First-principles data

With r²SCAN+rVV10, we obtain for C2 Mn2 Nb1 (space group P-3) a magnetic moment of 0.84 Bohr magnetons per atom.